Simulation summary

formula & space group & measured & functional & result \\
\hline
BaLu2Se4 & Pnma, orthorhombic & density 6.97 g/cm³ (CaFe2O4 type, X-ray) & r2SCAN+rVV10 & ΔE_hull 0.0 meV per atom; cohesive energy per atom 5.42 eV/atom; ρ 6.94 g/cc \\
RaCoP2O7 & P-1, triclinic & - & r2SCAN+U & ΔE_hull 0.0 meV per atom; ρ 5.05 g/cc; ΔEf with SOC -2.619 eV/atom \\
BiIn3S6 & P2_1/m, monoclinic & - & r2SCAN+rVV10 & ΔE_hull 25 meV per atom; cohesive energy per atom 3.57 eV/atom; ρ 5.37 g/cc; ΔEf with SOC -0.639 eV/atom \\
YBiF6 & Fm-3m, cubic & - & r2SCAN meta-GGA & ΔE_hull 117 meV per atom; cohesive energy per atom 4.89 eV/atom; ρ 3.90 g/cc; ΔEf with SOC -3.354 eV/atom \\